First-principles data

With DFT-HSE06, we obtain for KAsSe3 (Immm) (on the lattice of KAsS3) a calculated minimum direct band gap of 0.680 eV.

Calculations on AgAuTa2S4 (P-3m1) with DFT-r2SCAN yield a sulfur 3p occupation number per atom of 4.5 and an occupied S 3p band center relative to the Fermi level of -4.74 eV.

With DFT-HSE06, we obtain for Si on Zr's site next to Si on Zr's site in monoclinic ZrO2 (P21/c) (remark: a level of Si_Zr–Si_Zr may be missing; shallow levels aren't counted) a highest charge state in which the defect is stable of 1 e.

With DFT-HSE06, we obtain for CsNaCdO2 (C2/m) (remark: without LO-TO splitting) a highest optical phonon frequency at Γ of 463 cm⁻¹.

With r2SCAN+rVV10 with HSE06 band edges, we obtain for Cd(10-10) on a monoclinic Al2O3(100) substrate (remark: this method failed a lab check: a barrier's change between two metals on one substrate) an electron Schottky barrier of 2.02 eV and a hole Schottky barrier of 4.62 eV.

With r2SCAN+D3(BJ), we obtain for C10H2I2O2S2 (C2/c) a calculated minimum direct band gap of 0.817 eV.

Calculations on negative charge carriers (e⁻) in Tm(HCO2)3 (R3m) with r2SCAN + spin-orbit coupling yield a thermopower at 300 K for a doping level of 1e+18 cm⁻³ of -586 μV/K, a thermopower at 300 K for a doping level of 1e+19 cm⁻³ of -389 μV/K, a thermopower at 300 K for a doping level of 1e+20 cm⁻³ of -200 μV/K and a thermopower at 300 K for a doping level of 1e+21 cm⁻³ of -62 μV/K.

Calculations on Y3TlO6 (R-3) with DFT-r2SCAN yield a m* of holes parallel to the (001) plane of 2.5 mₑ and an effective mass of holes in the c direction of 6.8 mₑ.

With PBE0, we obtain for a substitutional Si impurity at the Hf site next to a substitutional Al impurity at the Zr site in ZrHfO4 (Pc) (an ordered alloy) (remark: the host may rearrange around Al_Zr–Si_Hf(+1); the host may rearrange around Al_Zr–Si_Hf(+2)) a (+1/+2) defect level above the top of the valence band of 1.16 eV.

Calculations on GaBP2 (Cm) with r2SCAN+D3(BJ) (remark: doubtful: it includes the strain energy of another functional's geometry) yield a formation enthalpy of -0.25 eV per atom.

With DFT-PBEsol, we obtain for B3AlP2Sb2 (P3m1) a lowest ω_opt(Γ) (< 0 if imaginary) of 73.57 cm⁻¹.

With r2SCAN+rVV10, we obtain for I4/mmm NbPd3(101) on I4/mcm Zr2Si(211) a work of separation per unit area of 4.09 J/m², a smallest cross-interface atomic separation of 2.38 Å and a ΔΦ (NbPd3 relative to Zr2Si) of 0.44 eV.

With DFT-r2SCAN, we obtain for GaBiO3 (Pmc2_1) (at 300 K) a median velocity of phonons carrying heat along the worst-conducting direction of 1.4 km/s and a median lifetime of heat-carrying phonons along the direction of lowest thermal conductivity of 3.9 ps.

Calculations on Mg2Pb2SSe3 (P3m1) (on the lattice of Pb2Cd2SSe3) with GLLB-SC yield a CBM effective mass of 0.52 mₑ.

With DFT-HSE06, we obtain for PdBi2O4 (I4cm) a calculated band gap of 0.47 eV.

Calculations on LiFePtO4 (Imma) with r2SCAN+U yield a DOS effective mass md* of the conduction band of 4.0 mₑ, a Nc at 300 K of 2e+20 per cm³, a separation between the lowest conduction band and the next one of the same spin of 0.00 eV, a mh* of 1.8 mₑ, a hole DOS mass mdh of 2.6 mₑ and a hole effective density of states (Nv) at 300 K of 1.1e+20 per cm³.

With DFT (LDA), we obtain for Ti2Br5I (Amm2) (remark: doubtful: it includes the strain energy of another functional's geometry) a formation enthalpy of -1.50 eV per atom.

With r2SCAN+U, we obtain for Cr4FeMgO8 (Cm) a net spin moment of 0.14 μB/atom.

Calculations on GaCa2Si3 (Pmm2) with r2SCAN+SOC yield an electronic density of states near the Fermi level (within about 0.2 eV) of 0.381 states/eV per atom.

With DFT-r2SCAN, we obtain for Gd2Ge2O7 (P1) a minimum germanium–oxygen bond distance d_min of 1.71 Å and a minimum gadolinium–oxygen bond distance d_min of 2.26 Å.

With a dielectric-dependent hybrid + spin-orbit coupling, we obtain for the interface of KSbO3 with KSb0.25Nb0.75O3 grown on SrTiO3(001) (remark: this method failed a lab check: barrier for electrons) a conduction band offset (KSb0.25Nb0.75O3 relative to KSbO3) of 2.01 eV.

Calculations on Mo2CaO4 (Cm) with r2SCAN+U yield a minimum molybdenum–oxygen bond distance d_min of 2.10 Å and a minimum calcium–oxygen bond distance d_min of 2.21 Å.

Calculations on a substitutional Cl impurity at the O site in Cd2P6O17 (P2_1/c) (site 4e at 0.45 0.64 0.58, in the growth that favours it most) with r2SCAN with HSE06 band edges (remark: By its imaginary polar vibration the perfect crystal would distort at 0 K, and these numbers are for the undistorted form) yield an E_f(q = +1, EF = E_VBM) of -2.20 eV, an E_f(q = 0, EF = E_VBM) of 2.04 eV and an E_f(q = -1, EF = E_VBM) of 5.48 eV.

Calculations on a single copper impurity atom in Cr3Sr2As2O2 (I4/mmm) with DFT-r2SCAN (remark: it replaces Cr) yield a solution energy referenced to the solute chemical potential at saturation of 0.27 eV and a solute relaxation volume of -1.5 Å³ per solute atom.

With HSE06 + spin-orbit coupling, we obtain for negative charge carriers (e⁻) in SrNaAs (P-62m) a largest ratio of power factor to scattering time at 300 K of 1.9 ×10¹⁰ W/(m K² s), a largest ratio of power factor to scattering time at 600 K of 7.3 ×10¹⁰ W/(m K² s) and a largest ratio of power factor to scattering time at 900 K of 16 ×10¹⁰ W/(m K² s).

Calculations on AgK2SbS4 (Pnn2) with r2SCAN+rVV10 yield a ΔE_hull of 2 meV/atom, a cohesion energy of 3.30 eV per atom, a ρ of 3.44 g cm⁻³ and an E_form (SOC) of -0.779 eV per atom.

Calculations on PuCrTlO6 (P-31c) with r2SCAN shifted to the HSE06 gap yield a refractive index at 589 nm (E ⊥ c) of 3.31 and a RI at 589 nm (along c) of 2.79.

Calculations on ZnZr2Sc (Cm) with DFT-r2SCAN yield a real part of the relative permittivity at 633 nm of -0.86 and an Im(ε) at 633 nm of 22.

Calculations on Ga4V8CN3 (P-3m1) with DFT-r2SCAN yield a bulk modulus (K) of 146 GPa.

Calculations on LaAg5F8 (I-4m2) with DFT-r2SCAN (remark: has imaginary modes; without LO-TO splitting) yield a highest optical phonon frequency at Γ of 416 cm⁻¹.

Calculations on InSc2Se (R-3m) (-3% uniaxial strain along [11-20]) with DFT-r2SCAN yield a volume of 22.2 Å³ per atom.

Calculations on Nb5Ta5Ti2 (C2/m) with DFT-r2SCAN yield a density of states at the Fermi energy including spin-orbit interaction of 1.42 per eV per atom and a cohesion energy calculated with SO coupling of 6.53 eV per atom.